Simulation summary

Compound	Space group	Case	Method	Remark	Result
Li3Ca2	Fdd2, orthorhombic	-	r2SCAN	-	density ρ 1.12 g/cm³; formation energy with respect to competing phases 21 meV atom⁻¹; cohesion energy 1.78 eV/atom; N(E_F) 0.70 per eV per atom
In2Ga2N3Sb	R3m, rhombohedral	at 8 GPa	HSE12	-	theoretical bandgap energy 0.00 eV
LaMgAg4In2	R-3m, rhombohedral	-	r2SCAN	-	spectral position of the reflectivity minimum 520 nm; R_min at the reflectivity dip 51 %
Rb3NdTm2Te6	C2/m, monoclinic	-	r2SCAN+rVV10 shifted to the HSE06 gap	4f levels left out	theoretical optical absorption onset relative to E_g 0.90 eV; direct-transition absorption onset at α = 10 × 10⁴ cm⁻¹ 2.94 eV; α at 589 nm (direct transitions only) 0.00 per μm; ideal solar cell efficiency for a 0.5 μm thick absorber with direct absorption only 4.4 %